DFT results

Task: estimate the DFT (r2SCAN) result for BaPtF in R-3m, #166 (T/K = 600).
Answer: upper cut-off frequency enclosing 50% of the integrated spectral thermal conductivity κ(ω) for 100 nm grains 54 1/cm and upper cut-off frequency enclosing 90% of the integrated spectral thermal conductivity κ(ω) for 100 nm grains 108 1/cm

Task: estimate the DFT (r2SCAN) result for GaRhO3 in R-3, #148 (T/K = 300).
Answer: upper cut-off frequency enclosing 50% of the integrated spectral thermal conductivity κ(ω) for 100 nm grains 112 1/cm and upper cut-off frequency enclosing 90% of the integrated spectral thermal conductivity κ(ω) for 100 nm grains 236 1/cm

Task: estimate the DFT (r2SCAN) result for BaGeTeO6 in P312, #149 (T/K = 300).
Answer: upper cut-off frequency enclosing 50% of the integrated spectral thermal conductivity κ(ω) for 100 nm grains 94 1/cm and upper cut-off frequency enclosing 90% of the integrated spectral thermal conductivity κ(ω) for 100 nm grains 298 1/cm

Task: estimate the DFT (r2SCAN) result for Ba2P2TeO9 in P-1, #2 (T/K = 300).
Answer: upper cut-off frequency enclosing 50% of the integrated spectral thermal conductivity κ(ω) for 100 nm grains 42 1/cm and upper cut-off frequency enclosing 90% of the integrated spectral thermal conductivity κ(ω) for 100 nm grains 160 1/cm